How well do first-principles methods describe orthorhombic SrHfO3 (Pnma)?

Debye temperature. Measurements give 490 K (orthorhombic perovskite, ceramic, from elastic constants, 91% dense, ultrasonic pulse-echo). Calculations give 492 K with r²SCAN.

Heat capacity at 300 K. Measurements give 103.9 J/(mol K) (heat capacity, 300 K). Calculations give 103.5 J/(K mol SrHfO3) with r2SCAN, quasi-harmonic to first order, at constant pressure, with the electrons' part, if any and 103.5 J/(K mol SrHfO3) with r²SCAN.

Density. Measurements give 7.6 g/cm³ (orthorhombic perovskite). Calculations give 7.73 g/cm³ with SCAN, 7.775 g/cm³ with PBEsol, 7.64 g/cm³ with HSE06, 7.48 g/cm³ with PBE, 7.73 g/cm³ with r2SCAN0, 7.64 g/cm³ with r²SCAN, 7.68 g/cm³ with r2SCANh and 7.71 g/cm³ with r2SCAN+rVV10.